At the r2SCAN+rVV10 level, vacancy-ordered double perovskite Rb2PdCl6 (Fm-3m) shows a S_vib at 50 K of 55.8 J/(mol K), a S_vib at 100 K of 138.6 J/(mol K), a S_vib at 200 K of 260.1 J/(mol K), a S_vib at 298 K of 342.0 J/(mol K), a S_vib at 600 K of 494.1 J/(mol K) and a S_vib at 1000 K of 607.5 J/(mol K). At the r2SCAN level, ZrTi₇N₈ (Fm3̄m, cubic) shows a S_vib at 50 K of 5 J/(mol K), a S_vib at 100 K of 42 J/(mol K), a S_vib at 200 K of 152 J/(mol K), a S_vib at 298 K of 258 J/(mol K), a S_vib at 600 K of 494 J/(mol K) and a S_vib at 1000 K of 688 J/(mol K). According to r2SCAN, AuGa2 (Fm-3m) has a S_vib at 50 K of 21.3 J/(mol K), a S_vib at 100 K of 53.4 J/(mol K), a S_vib at 200 K of 98.4 J/(mol K), a S_vib at 298 K of 126.9 J/(mol K), a S_vib at 600 K of 178.2 J/(mol K) and a S_vib at 1000 K of 216.3 J/(mol K). At the r2SCAN+rVV10 level, Sr₂Ca₃Sb₄ (P2₁/c, monoclinic) shows a S_vib at 50 K of 57.6 J/(mol K), a S_vib at 100 K of 155.7 J/(mol K), a S_vib at 200 K of 290.7 J/(mol K), a S_vib at 298 K of 376.2 J/(mol K), a S_vib at 600 K of 531.0 J/(mol K) and a S_vib at 1000 K of 645.3 J/(mol K). According to r2SCAN, double perovskite lanthanum zinc titanate (La2ZnTiO6) has a S_vib at 50 K of 17 J/(mol K), a S_vib at 100 K of 60 J/(mol K), a S_vib at 200 K of 151 J/(mol K), a S_vib at 298 K of 226 J/(mol K), a S_vib at 600 K of 381 J/(mol K) and a S_vib at 1000 K of 504 J/(mol K). At the r2SCAN level, MnPdAs (P6̄2m, hexagonal) shows a S_vib at 50 K of 21.3 J/(mol K), a S_vib at 100 K of 52.2 J/(mol K), a S_vib at 200 K of 96.3 J/(mol K), a S_vib at 298 K of 124.5 J/(mol K), a S_vib at 600 K of 175.8 J/(mol K) and a S_vib at 1000 K of 213.9 J/(mol K). Experimentally, GeI2 (P-3m1) has a standard entropy of 32 cal/(mol K) (298.15 K). At the r2SCAN+rVV10 level, germanium(II) iodide (GeI2) (P6₃mc, hexagonal) shows a S_vib at 50 K of 34.2 J/(mol K), a S_vib at 100 K of 74.7 J/(mol K), a S_vib at 200 K of 123.0 J/(mol K), a S_vib at 298 K of 152.4 J/(mol K), a S_vib at 600 K of 204.3 J/(mol K) and a S_vib at 1000 K of 242.4 J/(mol K). Measurements on ZnSeO3·H2O (P21/c) find a standard entropy of 39 cal/(mol K) for ZnSeO3(H2O)1 (298 K). At the r2SCAN+rVV10 level, ZnSeO3·H2O (P21/c) shows a S_vib at 50 K of 12.0 J/(mol K), a S_vib at 100 K of 40.0 J/(mol K), a S_vib at 200 K of 96.8 J/(mol K), a S_vib at 298 K of 144.0 J/(mol K), a S_vib at 600 K of 246.4 J/(mol K) and a S_vib at 1000 K of 333.6 J/(mol K). According to r2SCAN, MnGa₂ (P4/mmm, tetragonal) has a S_vib at 50 K of 9.3 J/(mol K), a S_vib at 100 K of 31.5 J/(mol K), a S_vib at 200 K of 70.5 J/(mol K), a S_vib at 298 K of 97.5 J/(mol K), a S_vib at 600 K of 147.9 J/(mol K) and a S_vib at 1000 K of 185.7 J/(mol K). At the r2SCAN level, CaTcO₃ (Pnma, orthorhombic) shows a S_vib at 50 K of 3.5 J/(mol K), a S_vib at 100 K of 18.5 J/(mol K), a S_vib at 200 K of 58.5 J/(mol K), a S_vib at 298 K of 93.5 J/(mol K), a S_vib at 600 K of 169.5 J/(mol K) and a S_vib at 1000 K of 230.5 J/(mol K). According to r2SCAN+rVV10, GaGeAsSe (P3m1, trigonal) has a S_vib at 50 K of 19.6 J/(mol K), a S_vib at 100 K of 51.2 J/(mol K), a S_vib at 200 K of 103.2 J/(mol K), a S_vib at 298 K of 139.2 J/(mol K), a S_vib at 600 K of 206.4 J/(mol K) and a S_vib at 1000 K of 256.8 J/(mol K). According to r2SCAN+U, MnTaWO₆ (P4₂nm, tetragonal) has a S_vib at 50 K of 11.7 J/(mol K), a S_vib at 100 K of 44.1 J/(mol K), a S_vib at 200 K of 116.1 J/(mol K), a S_vib at 298 K of 177.3 J/(mol K), a S_vib at 600 K of 312.3 J/(mol K) and a S_vib at 1000 K of 421.2 J/(mol K). At the r2SCAN level, cubic Laves phase YFe₂ shows a S_vib at 50 K of 7.8 J/(mol K), a S_vib at 100 K of 31.8 J/(mol K), a S_vib at 200 K of 73.2 J/(mol K), a S_vib at 298 K of 100.8 J/(mol K), a S_vib at 600 K of 151.8 J/(mol K) and a S_vib at 1000 K of 189.9 J/(mol K). At the r2SCAN level, CaAl₂C₂ (P3̄m1, trigonal) shows a S_vib at 50 K of 1.5 J/(mol K), a S_vib at 100 K of 10.5 J/(mol K), a S_vib at 200 K of 41.5 J/(mol K), a S_vib at 298 K of 72.5 J/(mol K), a S_vib at 600 K of 145.0 J/(mol K) and a S_vib at 1000 K of 205.0 J/(mol K). At the r2SCAN level, ZnGeTeO6 (P312) shows a S_vib at 50 K of 8.1 J/(mol K), a S_vib at 100 K of 35.1 J/(mol K), a S_vib at 200 K of 95.4 J/(mol K), a S_vib at 298 K of 151.2 J/(mol K), a S_vib at 600 K of 280.8 J/(mol K) and a S_vib at 1000 K of 388.8 J/(mol K). According to r2SCAN, Lu₃BiO₃ (C2/m, monoclinic) has a S_vib at 50 K of 31.5 J/(mol K), a S_vib at 100 K of 82.6 J/(mol K), a S_vib at 200 K of 161.7 J/(mol K), a S_vib at 298 K of 219.1 J/(mol K), a S_vib at 600 K of 332.5 J/(mol K) and a S_vib at 1000 K of 419.3 J/(mol K).